formula; case; theory; lowest optical phonon at the zone centre (negative if imaginary) [cm⁻¹]
A15 V3Sn; -0.5% biaxial strain in the (001) plane; CHGNet 0.3.0 (machine-learned potential); 82.40